Calculated properties

MgAg2Cd in Fm-3m; vdW-DF-C09; average DOS within approximately ±0.2 eV of the Fermi level 0.260 states/eV per atom; avg. Fermi velocity vF 13.89 10⁵ m/s
Mo3Al5 in P4/mmm; PBE; average DOS within approximately ±0.2 eV of the Fermi level 0.721 states/eV per atom